DFT results

Formula & Symmetry & System & Functional & Remark & Result \\
\hline
Na2CdSn & P63/mmc & holes & r2SCAN + SOC & The undoped crystal's own electrons and holes change the coefficient by 10 μV/K or more up to 10²⁰ per cm³ at 300 K, up to 10²⁰ at 600 K and up to 10²⁰ at 900 K, and the second set's often at heavier doping and lower temperature too. Those values, of which some even have their sign reversed, hang on the overlap, and on giving electrons and holes the same relaxation time. r2SCAN can close a real gap & thermoelectric power at 900 K and a carrier density of 1e+18 cm⁻³ 4 μV K⁻¹; thermoelectric power at 900 K and a carrier density of 1e+19 cm⁻³ 7 μV K⁻¹; thermoelectric power at 900 K and a carrier density of 1e+20 cm⁻³ 30 μV K⁻¹; thermoelectric power at 900 K and a carrier density of 1e+21 cm⁻³ 71 μV K⁻¹ \\
ordered Sn$_{0.5}$Ge$_{0.5}$Te & Pm & electrons & HSE06 + SOC & - & thermoelectric power at 900 K and a carrier density of 1e+19 cm⁻³ -150 μV K⁻¹; thermoelectric power at 900 K and a carrier density of 1e+20 cm⁻³ -208 μV K⁻¹; thermoelectric power at 900 K and a carrier density of 1e+21 cm⁻³ -134 μV K⁻¹ \\